formula	space group	case	theory	remark	result	experimental value
Ni3SnTe4	No. 160	-	r²SCAN+rVV10	-	net spin moment 0.00 μB/atom	-
Nb3FeRu2	Cmmm	-	r2SCAN	-	maximum local spin magnetic moment μ_spin within a sphere 2.33 μ_B	-
La4As2TeS	No. 74	-	r²SCAN+rVV10	-	occupied S 3p band center relative to the Fermi level -4.24 eV	-
CuFeO2	No. 88	-	HSE06	-	formation energy from the elements -1.23 eV/atom	CuFeO2 (R-3m): formation enthalpy = -512.9 kJ/mol (298 K)
RbKSb2S4	C2	+1.6% biaxial strain in the (001) plane, other dimensions held	PBEsol	-	lowest ω_opt(Γ) (< 0 if imaginary) 43.08 cm^-1	-
Ag2Te2Se	No. 12	[100]–[010] shear strain: +1.2%	r2SCAN	without LO-TO splitting	highest phonon wavenumber at q = 0 (without LO–TO splitting) 188 cm^-1	-
Ca2Al3O6F	No. 2	-	r2SCAN	-	V/N 12.5 Å³/atom	-
Ti3Si	No. 223	in the V3Si lattice	PET-OMat-S (machine-learned potential)	-	lowest ω_opt(Γ) (< 0 if imaginary) 214.1 cm^-1	-
Na3NdTm2Te6	No. 12	-	r²SCAN+rVV10	-	V/N 31.1 Å³/atom	-
Hg2Tl6Sb	No. 189	-	r2SCAN	-	resistivity–mean free path product along the worst axis 35.4 ×10⁻¹⁶ Ω m²	-
RbLiZrF6	P312	-	PBE0+SOC	-	calculated band gap 10.16 eV	-
Y2Pd2Al	No. 15	-	r2SCAN	-	σ_abs/V for a small spherical nanoparticle in water at λ = 400–700 nm 28 μm²/μm³; σ_abs/V for a small spherical nanoparticle in water at λ = 700–1350 nm 4.4 μm²/μm³	-